{"formula": "Na3Li2TcO6", "sg": "C2/m", "xc": "r2SCAN shifted to the HSE06 gap", "refractive index at long wavelengths": 2.31, "electronic permittivity": 5.33, "refractive index at 589 nm": 2.57, "birefringence at long wavelengths": 0.101, "birefringence at 589 nm": 0.159, "onset of direct absorption at 1 per μm [eV]": 2.86}
{"formula": "barium strontium silver phosphide BaSrAg2P2", "sg": "P-3m1", "xc": "PBEsol", "lowest optical phonon at the zone centre (negative if imaginary) [cm⁻¹]": 77.50}
{"formula": "CaLaAu2 intermetallic", "sg": "Amm2", "xc": "r2SCAN", "electrons per atom (filled shells, La 5d)": 2.4, "band centre from the Fermi level (filled shells, La 5d) [eV]": -2.30, "electrons per atom (filled shells, La 4f)": 0.2, "band centre from the Fermi level (filled shells, La 4f) [eV]": -2.40, "electrons per atom (filled shells, Au 5d)": 9.7, "band centre from the Fermi level (filled shells, Au 5d) [eV]": -4.90}
{"formula": "magnesium rhodium gold boride Mg2Rh5AuB2", "sg": "P4/mbm", "xc": "r2SCAN", "absorption of a small sphere in water (400 to 700 nm) [μm²/μm³]": 17, "absorption of a small sphere in water (700 to 1350 nm) [μm²/μm³]": 4.6}
{"formula": "Sc5SbBi4", "sg": "Immm", "case": "neutral Bi vacancy (site 1 of 2), 30-atom cell", "xc": "r2SCAN", "density of states within about 0.4 eV of the Fermi level [states/eV per atom]": 0.287}
{"formula": "NbVGe2Sb2", "sg": "P4mm", "case": "neutral antisite antimony on the vanadium sublattice, 24-atom cell, from the pure elements", "xc": "HSE06", "remark": "doubtful: it includes the strain energy of another functional's geometry", "formation energy [eV]": 4.94}
{"formula": "Li3(SO3)(OH)", "sg": "P21/m", "xc": "r2SCAN+rVV10", "formation energy [eV/atom]": -1.85}
{"formula": "La4N2Te2S", "sg": "C2/m", "xc": "r2SCAN+rVV10", "rms displacement along one axis at 0 K (La) [Å]": 0.035, "rms displacement along one axis at 0 K (N) [Å]": 0.059, "rms displacement along one axis at 0 K (Te) [Å]": 0.040, "rms displacement along one axis at 0 K (S) [Å]": 0.052}
{"formula": "Mo2WRu4Co intermetallic", "sg": "C2/m", "xc": "PET-OMat-S (machine-learned potential)", "remark": "without LO-TO splitting", "highest zone-center phonon frequency [cm-1]": 222}
{"formula": "barium protactinium oxide Ba2Pa2O7", "sg": "Fd-3m", "case": "(110) face", "xc": "r2SCAN+rVV10", "surface ionization energy [eV]": 3.80}
{"formula": "tetragonal InGaSb2 (100) [zincblende (110)] on an orthorhombic LiC (112) substrate", "xc": "r2SCAN+rVV10", "work of separation [J/m²]": 0.43, "shortest distance across [Å]": 2.01, "interface dipole [eV]": 1.38}
{"formula": "Sn4As3S", "sg": "Cmmm", "case": "neutral antisite tin on the arsenic sublattice (site 1 of 2), 32-atom cell", "xc": "r2SCAN", "mean outward shift of the defect site's first shell of neighbours [Å]": 0.095, "largest shift of a host atom [Å]": 0.105}
{"formula": "hafnium selenide Hf3Se2", "sg": "I4/mmm", "case": "isolated sheet, 2 layers", "xc": "HSE06+D3(BJ)", "calculated band gap [eV]": 0.00}
{"formula": "BeP2 (beryllium diphosphide)", "sg": "C2/c", "case": "(001) face, BeP-terminated, with 2 P beneath", "xc": "r2SCAN", "outer atoms move out from slab middle (P) [Å]": 0.03, "outer atoms move out from slab middle (Be) [Å]": -0.30}
{"formula": "strontium osmium oxide Sr7Os4O19", "sg": "C2/m", "xc": "r2SCAN", "bulk modulus [GPa]": 114}
{"formula": "CsK(ClO4)2", "sg": "R-3m", "case": "mobile electrons", "xc": "r2SCAN with spin–orbit coupling", "highest power factor over relaxation time (300 K) [×10¹⁰ W/(m K² s)]": 3.1, "highest power factor over relaxation time (600 K) [×10¹⁰ W/(m K² s)]": 8.5, "highest power factor over relaxation time (900 K) [×10¹⁰ W/(m K² s)]": 15}